Simulation summary

Formula  Symmetry  Theory  Remark  Result
half-Heusler TiNiSn  F-43m  r²SCAN+D4  -  unit-cell volume (Z = 4) 204.4 Å³
HgZnSTe  R3m  SevenNet-0 (machine-learned potential)  -  conventional cell volume (hexagonal axes) 338.5 Å³; number of formula units Z 3
Mg3ZnO4  Cmmm, No. 65  MACE-MPA-0 (machine-learned potential)  -  cell volume V 156.1 Å³; number of formula units Z 2
chalcopyrite copper gallium diselenide  -  r2SCAN  -  cell volume V 349.4 Å³; number of formula units Z 4
NbVO4  Cmmm, No. 65  vdW-DF2  -  cell volume V 141.1 Å³; number of formula units Z 2
indium monoxide  P4_12_12, No. 92  r2SCAN  -  unit-cell volume (Z = 8) 351.9 Å³; volume per atom 21.99 Å³
MoAs  Cmcm  PET-OMat-S (machine-learned potential)  -  volume of the conventional unit cell (8 atoms) 133.9 Å³
Ca3Hg2  P4/mbm  AM05  -  unit-cell volume (Z = 2) 278.0 Å³
LaAu2Si2  I4/mmm, No. 139  PBEsol  -  cell volume V (Z = 2) 190.4 Å³
YScGaN3  Cm, No. 8  PBEsol  -  volume of the unit cell 284.3 Å³; number of formula units Z 4; volume per atom 11.85 Å³
hcp magnesium  P6_3/mmc, No. 194  PBE  -  unit cell volume 45.84 Å³; number of atoms in the cell 2; volume per atom 22.92 Å³
Y2OS2  Cmc2_1, No. 36  r²SCAN+D3(BJ)  doubtful  unit cell volume (Z = 4) 386.3 Å³; volume per atom 19.32 Å³
AgCuVO4  Pnma, No. 62  r2SCAN  -  unit-cell volume (Z = 4) 333.8 Å³
LiZn3InS5  P1  r²SCAN+rVV10  -  unit cell volume (Z = 3) 614.4 Å³
C2H6Cl5TaSe  Cmc2_1, No. 36  SevenNet-0+D3(BJ) (machine-learned potential)  -  unit cell volume 1036 Å³; number of formula units Z 4; volume per atom 17.27 Å³
Cs2HgGeSe4  I-42m  PBEsol  -  cell volume V 505.2 Å³; number of atoms in the cell 16
La5MgZn6  Immm, No. 71  r2SCAN  -  conventional cell volume (24 atoms) 599.3 Å³; volume per atom 24.97 Å³
KVMoCl6  P1, No. 1  r²SCAN+U+rVV10  -  volume of the unit cell 244.9 Å³; number of atoms in the cell 9
AcO  R-3m  r²SCAN+rVV10  -  unit cell volume (hexagonal axes) 416.2 Å³; number of atoms in the cell 18
CsAgNiF6  F222, No. 22  r²SCAN+U  -  volume of the unit cell 605.9 Å³; number of atoms in the cell 36; volume per atom 16.83 Å³
ThReCo  Imma, No. 74  r2SCAN  -  unit cell volume 220.2 Å³; number of atoms in the cell 12
rhombohedral neodymium aluminum borate  -  PBE  -  volume of the conventional unit cell (hexagonal axes) 567.6 Å³; number of formula units Z 3
Ag2NiSn  P4/nmm, No. 129  PBE  -  volume of the unit cell 139.1 Å³; number of atoms in the cell 8
La3Li3Bi4  I-43d  SCAN+rVV10  -  cell volume (40 atoms) 1046 Å³
ThMn12-type Be12Ti  -  PW91  -  unit cell volume 223.0 Å³; number of atoms in the cell 26
La4AgPdNi6As8  I-42m, No. 121  MACE-MPA-0 (machine-learned potential)  -  unit-cell volume (Z = 2) 724.9 Å³
MgTaPt2  P4/mmm, No. 123  HSE06  -  unit-cell volume 63.15 Å³; number of atoms in the cell 4; volume per atom 15.79 Å³
Nb5H4  I4/m, No. 87  r2SCAN  -  unit cell volume (18 atoms) 203.6 Å³; volume per atom 11.31 Å³
Co2Ni2GeSi  P4mm, No. 99  PBEsol  -  unit cell volume 67.96 Å³; number of formula units Z 1
CoMnFeCrN4  Pc, No. 7  r2SCAN  -  unit cell volume (16 atoms) 173.3 Å³; volume per atom 10.83 Å³
Sr2PtZnN  P4/mmm, No. 123  MACE-MPA-0 (machine-learned potential)  -  volume of the unit cell 115.9 Å³; number of formula units Z 1; volume per atom 23.17 Å³
MgZrTe2  P6_3/mmc, No. 194  SOGGA11  -  volume of the unit cell (8 atoms) 202.3 Å³